Computed values

formula  space group  method  result
RbLaMgBr6  P-31c, trigonal  r²SCAN+rVV10  volume of the conventional unit cell (18 atoms) 662.4 Å³
InB3As4  P-43m, cubic  r²SCAN+D4  volume of the conventional unit cell (Z = 1) 135.8 Å³
Bi2S5  P21  r²SCAN+rVV10  volume of the conventional unit cell 1443 Å³; number of formula units Z 8
K5Co2FeO6  I-42d, tetragonal  PBE+U  volume of the conventional unit cell 1029 Å³; number of atoms in the cell 56
IrNiSi2  Pmm2, orthorhombic  DFT (PBE)  volume of the conventional unit cell (Z = 3) 154.1 Å³
Hg4SSeTe2  Pm, monoclinic  DFT (PBE)  volume of the conventional unit cell 262.7 Å³; number of formula units Z 1; volume per atom 32.83 Å³
AgIrS2  R-3m  PET-OMat-S (machine-learned potential)  volume of the conventional unit cell (hexagonal axes, Z = 3) 240.3 Å³
Ti4PbBi  I4mm, tetragonal  r2SCAN meta-GGA  volume of the conventional unit cell 245.5 Å³; number of atoms in the cell 12
Tl2Ga2S3Te  P3m1  rVV10  volume of the conventional unit cell 224.8 Å³; number of atoms in the cell 8
L12 YbAl3  -  PET-OMat-S (machine-learned potential)  volume of the conventional unit cell (Z = 1) 74.82 Å³
Mn2(PO4)(P2O7)  P-1, triclinic  r²SCAN+U  volume of the conventional unit cell 382.4 Å³; number of formula units Z 2
In4Ga2PSb5  P3m1, trigonal  r2SCAN meta-GGA  volume of the conventional unit cell (12 atoms) 377.4 Å³; volume per atom 31.45 Å³
Mg2Cd8S6Te3Se  Pm, monoclinic  HSE06 hybrid DFT  volume of the conventional unit cell (20 atoms) 564.4 Å³
rock-salt GaN  Fm-3m, cubic  rev-vdW-DF2  volume of the conventional unit cell (8 atoms) 78.23 Å³
La2Th2O7  Fd-3m  r²SCAN+rVV10  volume of the conventional unit cell (88 atoms) 1463 Å³; volume per atom 16.63 Å³
ordered Zn0.25Hg0.75Se  P-43m, cubic  r2SCAN meta-GGA  volume of the conventional unit cell 222.2 Å³; number of atoms in the cell 8
Zr4ZnSiC2  P-6m2, hexagonal  r2SCAN meta-GGA  volume of the conventional unit cell 133.1 Å³; number of formula units Z 1
GaNbO4  Pnc2  mBEEF  volume of the conventional unit cell 128.6 Å³; number of atoms in the cell 12; volume per atom 10.71 Å³
ZrSnS4  P2/m, monoclinic  HSE06+D3(BJ)  volume of the conventional unit cell (6 atoms) 130.4 Å³; volume per atom 21.73 Å³
Mg2HgZnTeSe3  Pmm2, orthorhombic  r2SCAN meta-GGA  volume of the conventional unit cell 222.0 Å³; number of atoms in the cell 8; volume per atom 27.75 Å³
ordered PtGe0.25Si0.75  Cmc21, orthorhombic  PET-OMAD-S (machine-learned potential)  volume of the conventional unit cell (32 atoms) 486.2 Å³; volume per atom 15.19 Å³
Ni2TiO4  Fd-3m, cubic  r²SCAN+U+rVV10  volume of the conventional unit cell (Z = 8) 577.9 Å³
SnCdGe2As4  P1, triclinic  r2SCAN meta-GGA  volume of the conventional unit cell (24 atoms) 614.1 Å³
Ca2OBr2  Pnma, orthorhombic  r2SCAN meta-GGA  volume of the conventional unit cell (Z = 4) 517.8 Å³